Computed values

Ge3Si2C [I-4m2, no. 119], (100) surface, film thickness: 3.7 Å, termination: H; DFT-r2SCAN; distance between the slab's top and bottom atomic planes, not counting H: 2.729 angstrom; minimum pair distance r_min (H atoms omitted): 1.974 angstrom